Simulation summary

Calculations on tetragonal ZnSnAs2(100)/tetragonal ZnGeAs2(100), coincidence cell 3 with HSE06 (remark: not checked against measurements) yield a valence offset (film less substrate) of 0.01 eV and a conduction offset (film less substrate) of -0.37 eV. Calculations on Sc2AgGa9 (space group P4/mmm) with r2SCAN yield a reflectance (450 nm) of 75 %, a reflectance (550 nm) of 76 %, a reflectance (633 nm) of 76 % and a reflectance (650 nm) of 76 %. Calculations on ZrCoIn5 (space group P4/mmm, tetragonal) with r2SCAN yield a plasma frequency of 4.38 eV, a rms Fermi velocity of 6.20 ×10⁵ m/s, a resistivity times mean free path of 17.1 ×10⁻¹⁶ Ω m², a lowest plasma frequency of 3.21 eV, a highest plasma frequency of 4.87 eV and a resistivity times mean free path along best axis of 14.4 ×10⁻¹⁶ Ω m². With r²SCAN+rVV10, we obtain for Na3OsCl8 (space group C222, orthorhombic) a formation energy of -1.33 eV/atom. Calculations on the (110) surface plane of MnNi2Zn (space group Fm-3m, cubic) (4.0 Å film) with r2SCAN yield a mean distance to the nearest neighbour of 2.453 Å, a distance between the film's outermost nuclei of 2.588 Å and a shortest distance between two atoms of 2.450 Å. Calculations on electrons in the conduction band of AgZnF3 (space group R-3c, rhombohedral) with HSE06 + SOC yield a Seebeck coefficient at 300 K (doping 1e+18 per cm³) of -389 μV/K, a Seebeck coefficient at 300 K (doping 1e+19 per cm³) of -199 μV/K and a Seebeck coefficient at 300 K (doping 1e+20 per cm³) of -61 μV/K. Calculations on Li2Sr3Tl (space group P-3m1, trigonal) with r2SCAN yield a permittivity at 633 nm (ε1) of -3.1 and a permittivity at 633 nm (ε2) of 9.5. With optB88-vdW, we obtain for HfMoN2 (space group P312) a volume of 11.0 Å³/atom.